Calculated properties

tetragonal Ti<sub>4</sub>Mn (I4/m) was studied in r2SCAN, where its formation energy from the elements equals -0.04 eV/atom.
Within PBEsol, monoclinic Ag<sub>2</sub>NaInBr<sub>4</sub> (P2/m) is found to have a formation energy from the elements of -0.76 eV/atom.
Within PBEsol, orthorhombic BaPdP<sub>2</sub> (Cmcm) is found to have a formation energy from the elements of -0.87 eV/atom.
tetragonal Ti<sub>2</sub>Ga<sub>5</sub> (P4/mbm) was studied in r2SCAN, where its formation energy from the elements equals -0.41 eV/atom.
Sc2NCl2 (P-3m1) was studied in r2SCAN+rVV10, where its formation energy from the elements equals -2.34 eV/atom.
Within PBEsol, rhombohedral NiAgCu<sub>5</sub> (R3m) is found to have a formation energy from the elements of 0.09 eV/atom.
orthorhombic NaAl<sub>5</sub>Ti<sub>2</sub>O<sub>12</sub> (Pbam) was studied in r2SCANh, where its formation energy from the elements equals -3.26 eV/atom.
YLuCuO2 (I4mm) was studied in HSE06, where its formation energy from the elements equals -2.43 eV/atom.
Within r2SCAN, AgCu2Zn3 (P4/mmm) is found to have a formation energy from the elements of -0.08 eV/atom.
monoclinic Cu<sub>2</sub>HgSiTe<sub>3</sub>Se (Cm) was studied in r2SCAN, where its formation energy from the elements equals -0.19 eV/atom.
In3Bi2 (C2/c) was studied in r2SCAN+rVV10, where its formation energy from the elements equals 0.04 eV/atom.
Within r2SCAN, orthorhombic NaCuUS<sub>3</sub> (Cmcm) is found to have a formation energy from the elements of -1.42 eV/atom.
Within r2SCAN, orthorhombic Ti<sub>3</sub>B<sub>3</sub>N (Cmcm) is found to have a formation energy from the elements of -1.29 eV/atom.
Within optB88-vdW, hexagonal Hf<sub>2</sub>OsIn<sub>3</sub> (P6<sub>3</sub>/mmc) (remark: doubtful: it includes the strain energy of another functional's geometry) is found to have a formation energy from the elements of 0.09 eV/atom.
Within r2SCAN, tetragonal Ca<sub>2</sub>Pd<sub>5</sub>SnGe<sub>2</sub> (P4/mbm) is found to have a formation energy from the elements of -0.66 eV/atom.
Within r2SCAN, tetragonal Y<sub>2</sub>PtGa<sub>8</sub> (P4/mmm) is found to have a formation energy from the elements of -0.58 eV/atom.
Within r2SCAN, monoclinic Mn<sub>5</sub>Si (C2/m) is found to have a formation energy from the elements of -0.13 eV/atom.
Within SCAN+rVV10, rhombohedral CoVO<sub>3</sub> (R-3) (remark: doubtful: it includes the strain energy of another functional's geometry) is found to have a formation energy from the elements of -2.10 eV/atom.
Ca2PdPtAu2Al4 (Amm2) was studied in HSE06, where its formation energy from the elements equals -0.81 eV/atom.
tetragonal Ta<sub>5</sub>WMo<sub>4</sub> (P4/mmm) was studied in r2SCAN, where its formation energy from the elements equals -0.18 eV/atom.
Within r2SCAN+U, orthorhombic RbCaVF<sub>6</sub> (Imma) is found to have a formation energy from the elements of -3.53 eV/atom.
tetragonal Ti<sub>2</sub>AuAg (I4/mmm) was studied in MACE-MPA-0 (machine-learned potential), where its formation energy from the elements equals -0.15 eV/atom.
Within r2SCAN, cubic Cu<sub>4</sub>HfSe<sub>4</sub> (P-43m) is found to have a formation energy from the elements of -0.57 eV/atom.
Fe4As3PSe4 (P-1) (P-1 order with 50% unlike pairs) was studied in SCAN+rVV10 (remark: doubtful: it includes the strain energy of another functional's geometry), where its formation energy from the elements equals -0.29 eV/atom.
Within r2SCAN+rVV10, B2 ScCu (Pm-3m) is found to have a formation energy from the elements of -0.26 eV/atom.
Within r2SCAN+D3, orthorhombic BiCu<sub>3</sub>O<sub>2</sub>(SeO<sub>3</sub>)<sub>2</sub>Cl (Pmmn) is found to have a formation energy from the elements of -0.94 eV/atom.
Within r2SCAN, monoclinic Zn<sub>3</sub>MnVN<sub>4</sub> (C2) is found to have a formation energy from the elements of -0.47 eV/atom.
rhombohedral Sn<sub>5</sub>C<sub>4</sub>O (R-3m) was studied in HSE06, where its formation energy from the elements equals 0.93 eV/atom.
Within r2SCAN+U, tetragonal BiNiIrO<sub>6</sub> (P4<sub>2</sub>nm) is found to have a formation energy from the elements of -1.06 eV/atom.
orthorhombic WSi<sub>2</sub>B<sub>2</sub> (Aea2) was studied in r2SCAN, where its formation energy from the elements equals 0.12 eV/atom.
Within r2SCAN, rhombohedral Rb<sub>2</sub>GaNp<sub>3</sub>O<sub>12</sub> (R-3m) is found to have a formation energy from the elements of -2.65 eV/atom.
Within r2SCAN, monoclinic PdCu<sub>2</sub>Au<sub>2</sub> (C2/m) is found to have a formation energy from the elements of -0.09 eV/atom.